Simulation summary

compound  symmetry  system  method  remark  result
W₃Te₄Se₂  P3m1  -  r²SCAN+SOC  -  spin-orbit-induced spin splitting in the valence band 14 meV; spin-orbit-induced spin splitting in the conduction band 18 meV
KYMnWO6  P21  -  r2SCAN  not an altermagnet  current spin polarization along the optimal direction 0.00 %; largest altermagnetic band splitting 0.00 eV; average altermagnetic spin splitting 0.000 eV
Ba₂Ag₄InSn₃  P4̄m2  -  r2SCAN  -  elastic stiffness constant C11 88.0 GPa; elastic stiffness constant C12 23.0 GPa; elastic stiffness constant C13 44.8 GPa; elastic stiffness constant C33 78.0 GPa; elastic stiffness constant C44 21.5 GPa; elastic stiffness constant C66 18.5 GPa
Be2(BO3)(NO3)  Ama2  -  r²SCAN+rVV10  -  total magnetic moment per atom 0.00 Bohr magnetons per atom
V₁₂Al₃C₈  P6₃/mcm  -  r2SCAN  -  aluminum electric field gradient (Vzz) -3.45 ×10²¹ V/m²; quadrupole asymmetry parameter for aluminum 0.02; magnitude of e²qQ/h at the Al site 12.2 MHz; highest-frequency Al NQR line 3.67 MHz
VMnNi4  C2/m  -  r2SCAN  -  vanadium 3d density of states at the Fermi energy per eV per vanadium atom 1.02; manganese 3d density of states at the Fermi energy per eV per manganese atom 0.55; nickel 3d density of states at the Fermi energy per eV per nickel atom 0.67
rhodium orthovanadate  Cmcm  -  r2SCAN  -  incompressibility 107 GPa
RbSnBrCl₂  P2₁/m  -  r²SCAN+rVV10  -  magnitude of e²qQ/h at the Cl site 23.9 MHz; highest-frequency Cl NQR line 11.9 MHz
AsTeSe₂  P1  -  HSE06  -  minimum vertical separation between the two lowest conduction bands near the CBM (HSE06, up to 5 eV) 0.44 eV; HSE06 mean effective mass m* of the heavier charge carrier 0.63 m₀; HSE06 contrast between electron and hole directions 9.6
Pb₃MgSe₄  R3̄m  +1.5% [11̄00] uniaxial strain, lateral dimensions fixed  r2SCAN  -  mean nearest-neighbor separation 2.978 angstrom; minimum first-shell distance around Pb 3.063 angstrom; maximum first-shell Pb–neighbour separation r_max 3.110 angstrom
MnZn₂Ge  P4/mmm  -  r2SCAN  -  calculated energy gap 0.00 eV
LiSn(NH₂)₃  P2₁/c  -  r²SCAN+rVV10 shifted to the HSE06 gap  -  nb(589 nm) 1.89; 589 nm refractive index along an indicatrix axis inclined at 19° to a 1.91; RI at 589 nm (64° from the c axis) 1.93
glassy Ge₀.₃₃₃₃O₀.₆₆₆₇  -  holes trapped by the film itself, mean of the individual site values  HSE06  this method missed its lab check; a learned potential made the glass; only 2 of 6 sites gave a value  vertical transition level (+2 → +1) relative to the valence band maximum 4.68 eV; EC − Et, vertical transition +2 → +1 0.57 eV
Hf7SiO16  P-1  -  r²SCAN+SOC  -  spin-orbit-induced spin splitting in the valence band 0.00 meV; valence-band spin-splitting constant 0.00 eV Å; spin-orbit-induced spin splitting in the conduction band 0.00 meV; conduction-band spin-splitting coefficient α 0.00 eV Å
MnVO(PO₄)  P1̄  at a temperature of 300 K  r²SCAN+U  -  median free path of the heat carriers 40 nm; median heat-carrier speed 3.2 km s⁻¹; median phonon lifetime (heat-carrying modes) 11 ps
La₂MgZrO₆  P2₁/c  -  r2SCAN  -  hull distance 4 meV atom⁻¹; cohesive energy of the solid 6.83 eV per atom; ρ_calc 6.13 g/cm³